Simulation summary

## strontium metaniobate (SrNb2O6) in Pbam, #55
r²SCAN results
Frohlich constant for electrons: 2.70
conduction-band polaron binding energy: 200 meV
conduction-band polaron mass: 1.6 m_e
effective longitudinal optical phonon frequency: 74 meV

## Ni4Al in I4/m, #87
r²SCAN results
second-order elastic constant C11: 295 GPa
second-order elastic constant C12: 138 GPa
second-order elastic constant C13: 169 GPa
second-order elastic constant C33: 266 GPa
second-order elastic constant C44: 130 GPa
second-order elastic constant C66: 95.3 GPa

## CuTi4S8 in R-3m, #166
r²SCAN results
⟨ε_2^inter⟩ (800–2500 nm): 8.2

## SrCa2Ir(001) surface in Cmcm, #63, 18.4 Å film
LDA results
electronic DOS in a window of about ±0.2 eV centered on the Fermi energy: 0.502 states/eV per atom

## CaIn2O4 in Cmcm
r²SCAN results
Ca rms displacement from equilibrium along a, ⟨u_a²⟩^(1/2), at 298 K: 0.070 Å
b-axis RMS displacement of Ca at 298 K: 0.077 Å
u_rms,∥c(Ca, 298 K): 0.097 Å
In rms displacement from equilibrium along a, ⟨u_a²⟩^(1/2), at 298 K: 0.065 Å
b-axis RMS displacement of In at 298 K: 0.063 Å
u_rms,∥c(In, 298 K): 0.066 Å

## tantalum nickel selenide (Ta2NiSe5) in Cmcm, #63
r2SCAN+rVV10 results
L* (CIELAB colour): 68
redness (a*): 0.00
b* value: 4
CIELAB chroma: 4

## CaRhZn2 in R3m
WC results
calculated energy gap: 0.0 eV

## Fe2WCSn in P4/mmm, #123
r²SCAN results
cell volume per atom: 13 Å^3/atom

## Mg3TaPt4 in P4/mmm, #123
r²SCAN results
Ta 5d PDOS per atom integrated over occupied states: 4.0
Ta 5d-band center vs. E_F (occupied states): -2.91 eV
Pt 5d PDOS per atom integrated over occupied states: 9.2
Pt 5d-band center vs. E_F (occupied states): -3.60 eV

## 2D heterostructure W0.75Mo0.25Te2/WSeS
r2SCAN+rVV10 with HSE06 band edges results
remark: this method failed a lab check: barrier for holes
VBO (bottom layer − the top layer): -1.02 eV

## Pt5S8Se2 in P-3m1, #164, +3% uniaxial strain along [1-100], other dimensions held
HSE06+D3 results
calculated minimum direct energy gap: 1.480 eV
strain energy per atom: 10.62 meV per atom
uniaxial stress (tension positive): 5.967 GPa

## MgBeS2 in Cm, #8
r2SCAN + SOC results
SOC-induced valence-band spin splitting: 0.00 meV
spin-splitting parameter α of the valence band: 0.08 eV Å
spin-orbit-induced spin splitting in the conduction band: 0.00 meV

## KBa2Nb3O10 in P4/mmm, #123
r²SCAN results
energy above the ground-state hull: 26 meV per atom
atomisation energy per atom: 6.32 eV per atom
theoretical density: 5.12 g/cm³

## Rb2ZrAs2 in Ibam, #72
r²SCAN results
calculated E_g^dir: 0.94 eV

## LuNi7O12 in Im-3, (321) surface
r²SCAN results
E_surf: 1.6 J/m²

## TiPdPt6 in P4/mmm, #123
r²SCAN results
average partial charge on titanium by Bader partitioning: 1.71 e
average partial charge on palladium by Bader partitioning: 0.12 e
average partial charge on platinum by Bader partitioning: -0.31 e

## TaCrIr2 in P4/mmm, #123
r²SCAN results
DOS(E_F) (with SOC): 0.35 per eV per atom
SOC-corrected cohesive energy: 6.48 eV per atom

## SnTeO4F2 in P21/c, #14
G0W0@r2SCAN results
bandgap calculated with G0W0: 3.29 eV

## Sr6Te2S3Se in C2, #5
LDA results
cell volume per atom: 29 Å^3/atom

## La3Co4Ni2 in C2/m, #12
r²SCAN results
second-order elastic constant C11: 113 GPa
second-order elastic constant C12: 66.8 GPa
second-order elastic constant C13: 66.8 GPa
second-order elastic constant C22: 137 GPa
second-order elastic constant C23: 70.5 GPa
second-order elastic constant C33: 118 GPa

## Ti3CSe3 in P21/m, #11
r²SCAN results
unscreened Drude plasma frequency ħω_p: 1.78 eV
unscreened plasma energy (minimum over polarisation directions): 0.51 eV
lowest plasmon frequency: 20.60 eV
solar absorptance at zero transmittance: 56 %
luminous transmittance T_lum for a 10 nm thin film: 36 %
spectral width of the indefinite-permittivity range: 0.36 eV

## Ca2Y4Au4ZnAgIn6 in Imm2
r2SCAN+rVV10 results
electronic DOS in a window of about ±0.4 eV centered on the Fermi energy: 0.347 states/eV per atom

## AgCd2AlS4 in I-42m, #121, conduction electrons
HSE06 + SOC results
largest ratio of power factor to scattering time at 300 K: 1.9 ×10¹⁰ W/(m K² s)
largest ratio of power factor to scattering time at 600 K: 5.1 ×10¹⁰ W/(m K² s)
largest ratio of power factor to scattering time at 900 K: 9.2 ×10¹⁰ W/(m K² s)

## PbMn3Br8 in R-3m
r2SCAN+U+rVV10 results
average volume of lead atoms by Bader partitioning: 23.7 Å3
average volume of manganese atoms by Bader partitioning: 12.7 Å3
average volume of bromine atoms by Bader partitioning: 35.7 Å3